Calculated properties

Ti2V4CoGa3 (R-3m) was studied in r²SCAN, where its total spin moment per formula unit equals 0.00 μB.
V4O5F7 (P1) was studied in r²SCAN+U, where its net magnetic moment equals 3.00 μB per formula unit.
Within r²SCAN, La3AcO4F4 (R3m) is found to have a net moment m per formula unit of 0.00 μB.
Within r²SCAN, NiP2 (R-3) is found to have a total spin moment of 0.00 μB/formula unit.
Pd6ZnSi2 (P-62m) was studied in r²SCAN, where its total spin moment equals 0.00 μB per formula unit.
Fe7GaAl4 (P-3m1) was studied in GGA-PBEsol, where its net magnetic moment equals 12.59 μB per formula unit.
NbMo2Al (P42/mmc) was studied in r²SCAN, where its magnetic moment equals 0.00 μB per formula unit.
Within r²SCAN, CsCaCrF6 (F-43m) (remark: the magnetic order is undecided) is found to have a total spin moment of 0.00 μB per formula unit.
Within r²SCANh, Ti15MoS32 (R-3m) (remark: the magnetic order is undecided) is found to have a magnetic moment of 2.00 μB/formula unit.
Within r²SCAN, CsTaS3 (P63mc) is found to have a total spin moment of 0.00 μB per formula unit.
Within r²SCAN, NiNb3S6 (P6322) is found to have a magnetic moment of 0.00 μB per formula unit.
Within r²SCAN, Sc5AsSe4 (Immm) is found to have a net magnetic moment of 0.00 μB/formula unit.